Within r²SCAN + spin-orbit coupling, rhombohedral As1 La1 Sr1 Te1 (#160) (remark: The undoped crystal's own electrons and holes change the coefficient by 10 μV/K or more up to 10¹⁸ per cm³ at 900 K, and the second set's often at heavier doping and lower temperature too. Those values hang on the gap, and on giving electrons and holes the same relaxation time. r2SCAN usually makes a gap too narrow. HSE06 gives these bands a gap of 1.12 eV) is found to have a undoped conductivity over relaxation time (600 K) of 0.00048 ×10¹⁸ per Ω m s and a undoped conductivity over relaxation time (900 K) of 0.022 ×10¹⁸ per Ω m s.